First-principles data

When Ni4GaSn intermetallic (No. 26) is calculated with DFT (r2SCAN), the ρλ figure of merit along the worst transport axis is 34.4 ×10⁻¹⁶ Ω m². When MnCo3 intermetallic (No. 59) is calculated with DFT (r2SCAN), the ρλ figure of merit along the worst transport axis is 11.4 ×10⁻¹⁶ Ω m² and the degree of transport spin polarisation is 61 %. When La2Zn3GaAl4 intermetallic (No. 115) is calculated with DFT (r2SCAN), the ρλ figure of merit along the worst transport axis is 47.8 ×10⁻¹⁶ Ω m². When LaPdPtIn (P-6m2) is calculated with DFT (r2SCAN), the ρλ figure of merit along the worst transport axis is 34.0 ×10⁻¹⁶ Ω m². We ran r2SCAN+rVV10 on PdTe2Se2 (No. 12) and found that its ρλ figure of merit along the worst transport axis is 39.5 ×10⁻¹⁶ Ω m². We ran r2SCAN+rVV10 on Y8Bi3Sb3 (yttrium bismuth antimonide) (No. 5) and found that its ρλ figure of merit along the worst transport axis is 75.2 ×10⁻¹⁶ Ω m² and its degree of transport spin polarisation is 40 %. When Ca2RuGa (R3m) is calculated with r2SCAN+rVV10, the ρλ figure of merit along the worst transport axis is 25.3 ×10⁻¹⁶ Ω m² and the degree of transport spin polarisation is -6 %. We ran DFT (r2SCAN) on La2Pd4AgZn3 (P-4m2) and found that its ρλ figure of merit along the worst transport axis is 17.1 ×10⁻¹⁶ Ω m².